Li3Sc3GeS8 in R-3m by r²SCAN → energy above hull 56 meV/atom, cohesive energy 4.60 eV/atom, density 2.85 g/cm³
BaHfV2O8 in P-3m1, #164, -1% biaxial strain in the (10-10) plane by BEEF-vdW → volume 17 Å³/atom
C7H7KO6S (100) in P-1, #2, terminated by H2O2 over 2 H, from the bulk band edges by r²SCAN+rVV10 → surface electron affinity 3.4 eV
Sr2SnO in Cmcm, #63 by HSEsol → net magnetic moment 0.0 μB/atom
sodium pentasulfide in Pba2, #32 by r²SCAN → distance to the next valence band 0.00 eV
LaInS3 in P21/m, #11 by r²SCAN → formation energy -1.6 eV/atom
Ba2Y2O5 in C2/m, #12, -4.5% uniaxial strain along [100], other dimensions held by GGA-PBEsol → lowest optical phonon at the zone centre (negative if imaginary) 94.33 cm⁻¹, mean electronic relative permittivity 4.370, long-wavelength refractive index (mean over directions) 2.090
HfNi3 (10-11) in R-3m, #166, terminated by half a layer of Ni over 2 Ni and Ni by r²SCAN → tensile surface stress averaged over directions 2.3 N/m